Simulation summary

crystal  space group  method  electron effective mass [m₀]
CdBe2SeS2  Cc  HSE06  0.41